DFT results

CaMnF6 [No. 148], under biaxial strain of +1% in the (0001) plane
functional: GGA-PBEsol
frequency of the lowest Γ-point optical mode (negative values denote imaginary frequencies): 71.23 cm⁻¹

Al3PAs2 [No. 119]
functional: PET-OMat-S (machine-learned potential)
frequency of the lowest Γ-point optical mode (negative values denote imaginary frequencies): 89.85 cm⁻¹

CdAc2O4 [No. 139], fixed MgAc2O4 cell
functional: r²SCAN
frequency of the lowest Γ-point optical mode (negative values denote imaginary frequencies): -168.6 cm⁻¹

TiMo2NbC4 [No. 25]
functional: MACE-MPA-0 (machine-learned potential)
frequency of the lowest Γ-point optical mode (negative values denote imaginary frequencies): -34.31 cm⁻¹

Lu4SnSiS2 [No. 119]
functional: r²SCAN
frequency of the lowest Γ-point optical mode (negative values denote imaginary frequencies): 60.39 cm⁻¹

In2Al2SbAs3 [No. 115], +1.5% strain along the [001] axis, no transverse cell relaxation
functional: LDA
frequency of the lowest Γ-point optical mode (negative values denote imaginary frequencies): 37.39 cm⁻¹

Mg2La3In [No. 123]
functional: SevenNet-0 (machine-learned potential)
frequency of the lowest Γ-point optical mode (negative values denote imaginary frequencies): 46.07 cm⁻¹

IrRh2Ga3 [No. 123]
functional: GGA-PBEsol
frequency of the lowest Γ-point optical mode (negative values denote imaginary frequencies): 73.48 cm⁻¹
e-ph resistivity at 300 K (I ∥ ab): 13.02 uOhm cm
phonon-limited resistivity along the c axis at 300 K: 14.81 uOhm cm
EPC constant λ: 0.227
average distance an electron travels between collisions at 300 K: 14.76 nm